DFT results

- quartz (silicon(IV) oxide) (space group P3₂21, trigonal), C_Si-C_Si complex: HSE (remark: the host may rearrange around C_Si–C_Si(-1)) pairing energy (positive = bound) for (C_Si–C_Si)⁻¹ from C_Si⁰ + C_Si⁰ + e⁻ 1.18 eV
- β-gallium sesquioxide, Zr_Ga-Hᵢ complex: HSE pairing energy (positive = bound) for (Zr_Ga–Hᵢ)⁺² from Zr_Ga⁺¹ + Hᵢ⁺¹ -0.42 eV, pairing energy (positive = bound) for (Zr_Ga–Hᵢ)⁰ from Zr_Ga⁺¹ + Hᵢ⁺¹ + 2 e⁻ 0.34 eV
- 3C-carborundum, V_C-Hᵢ complex: HSE pairing energy (positive = bound) for Fermi energy at mid-gap 1.22 eV, pairing energy (positive = bound) for Fermi energy at the conduction band edge 1.76 eV, pairing energy (positive = bound) for neutral defects 2.73 eV
- hexagonal lanthanum sesquioxide (space group P-3m1, trigonal), Sr_La-V_O complex: PBE0 pairing energy (positive = bound) for (Sr_La–V_O)⁺¹ from Sr_La⁻¹ + V_O⁺² 0.38 eV, pairing energy (positive = bound) for (Sr_La–V_O)⁰ from Sr_La⁻¹ + V_O⁺¹ 0.21 eV, pairing energy (positive = bound) for (Sr_La–V_O)⁻¹ from Sr_La⁻¹ + V_O⁰ 0.00 eV, pairing energy (positive = bound) for (Sr_La–V_O)⁻³ from Sr_La⁻¹ + V_O⁻² -0.25 eV
- corundum (aluminum(III) oxide), Cl_O-Y_Al complex: HSE pairing energy (positive = bound) for Fermi energy at the valence band edge 0.33 eV, pairing energy (positive = bound) for Fermi energy at mid-gap 0.46 eV, pairing energy (positive = bound) for neutral defects 0.58 eV
- BN (space group F-43m), Be on B's site next to a vacancy of N: HSE (remark: Be_B–v_N(-2) has rearranged away from the named sites; v_N can rearrange into a lower defect) pairing energy (positive = bound) for (Be_B–V_N)⁻² from Be_B⁻¹ + V_N⁻¹ 0.14 eV
- InGaZnO₄ (indium gallium zinc oxide) (space group P2/m, monoclinic), Sn_In-Hᵢ complex, ordered alloy: PBE0 pairing energy (positive = bound) for (Sn_In–Hᵢ)⁺² from Sn_In⁺¹ + Hᵢ⁺¹ -0.41 eV
- CaF₂ (calcium difluoride) (space group Fm-3m, cubic), Na_Ca-V_Ca complex: PBE0 (remark: the host may rearrange around Na_Ca–v_Ca(-1); the host may rearrange around v_Ca(0)) pairing energy (positive = bound) for (Na_Ca–V_Ca)⁻¹ from Na_Ca⁻¹ + V_Ca⁰ 0.76 eV
- cubic BAs (space group F-43m), vacancy of As next to a vacancy of B: r²SCAN (remark: v_As–v_B(-2) can rearrange into a lower defect; v_As–v_B can rearrange into a lower defect; v_As(-1) can rearrange into a lower defect) pairing energy (positive = bound) for (V_As–V_B)⁻² from V_As⁻¹ + V_B⁻¹ 2.28 eV
- m-zirconium(IV) oxide, Mg_Zr-Ti_Zr complex: HSE (remark: the host may rearrange around Mg_Zr–Ti_Zr(+1); the host may rearrange around Mg_Zr(+1)) pairing energy (positive = bound) for (Mg_Zr–Ti_Zr)⁺¹ from Mg_Zr⁺¹ + Ti_Zr⁰ -0.09 eV
- GaN (gallium mononitride), Cd_Ga-V_Ga complex: HSE (remark: Cd_Ga–v_Ga(+2) can rearrange into a lower defect; the host may rearrange around Cd_Ga–v_Ga(+2); Cd_Ga–v_Ga can rearrange into a lower defect) pairing energy (positive = bound) for Fermi energy at the valence band edge 2.15 eV
- MgO (magnesium monoxide), B_Mg-Ti_Mg complex: r²SCAN (remark: B_Mg–Ti_Mg(-2) has rearranged away from the named sites; the host may rearrange around B_Mg–Ti_Mg(-2); some electrons of B_Mg–Ti_Mg(-2) may be the host's own; B_Mg–Ti_Mg can rearrange into a lower defect; some electrons of B_Mg(-2) may be the host's own) pairing energy (positive = bound) for (B_Mg–Ti_Mg)⁻² from B_Mg⁻² + Ti_Mg⁰ 1.65 eV